At the DFT (r2SCAN) level, LuSc2Pd4Si4 in Immm, no. 71 shows an interband contribution to ε_2 at 0.5 eV of 24, an interband contribution to ε_2 at 0.75 eV of 19, an interband contribution to ε_2 at 1 eV of 13, an interband contribution to ε_2 at 1.25 eV of 14, an interband contribution to ε_2 at 1.5 eV of 22 and an interband contribution to ε_2 at 2 eV of 19.